Simulation summary

crystal & space group & system & method & formation energy per atom [eV/atom] & lab value \\
\hline
tetragonal LaMoAsH & P4/nmm & - & r²SCAN & -0.8 & - \\
tetragonal Lu$_{2}$Au$_{2}$Al & P4/mbm & - & r²SCAN & -0.8 & - \\
Li4CdSn2S7 & Cc & - & r²SCAN & -1.0 & - \\
AuScO2 & P63/mmc & - & r²SCAN & -2.4 & - \\
monoclinic Li$_{2}$CaSiO$_{4}$ & Cm & - & r²SCAN & -2.9 & - \\
tetragonal LaSmSb & P4/nmm & - & r²SCAN & -1.0 & - \\
NbVC & P3m1 & - & SCAN & -0.5 & - \\
cubic KAuF$_{4}$ & Pm-3m & - & r²SCAN & -1.9 & - \\
SnCdFr$_{2}$Po$_{4}$ & #5 & - & r²SCAN & -0.6 & - \\
triclinic Th$_{6}$Ni$_{5}$Bi$_{5}$Sb$_{3}$ & P1 & - & r²SCAN & -0.8 & - \\
monoclinic BaCrRuH$_{6}$ & Cc & - & r²SCAN & -0.3 & - \\
GaAlNP & Pmm2 & - & rSCAN & -0.6 & - \\
LuB & Fm-3m & no spin & r²SCAN & 0.2 & - \\
beta-cristobalite-type GeO$_{2}$ & I-42d & - & PBEsol & -1.7 & GeO2 (phase not stated): formation enthalpy -536.8 kJ/mol (298 K) \\
Li5Lu3V2O10 & P-1 & - & r2SCAN+U+rVV10 & -2.9 & - \\
hexagonal WVN$_{2}$ & P-6m2 & - & PBEsol & -0.9 & - \\